DFT results

Rh3TaZn2 (space group P4/mmm) / DFT (r2SCAN) / zz component of the Ta electric-field-gradient tensor in its principal axis system 11.1 ×10²¹ V/m² / tantalum electric field gradient (EFG) asymmetry parameter 0.00 / absolute value of eQV_zz/h at the tantalum nucleus 847 MHz / highest ν_NQR(Ta) 182 MHz / zz component of the Zn electric-field-gradient tensor in its principal axis system -0.34 ×10²¹ V/m² / zinc electric field gradient (EFG) asymmetry parameter 0.00
ClLaTe (space group Pnma) / r²SCAN+rVV10 / zz component of the La electric-field-gradient tensor in its principal axis system 2.69 ×10²¹ V/m² / lanthanum electric field gradient (EFG) asymmetry parameter 0.15 / absolute value of eQV_zz/h at the lanthanum nucleus 13.4 MHz / highest ν_NQR(La) 2.86 MHz / zz component of the Te electric-field-gradient tensor in its principal axis system -8.15 ×10²¹ V/m² / tellurium electric field gradient (EFG) asymmetry parameter 0.16